Computed values

TiN(001)/CaCO3(10−14); r²SCAN+rVV10; spacing: 2.12 Å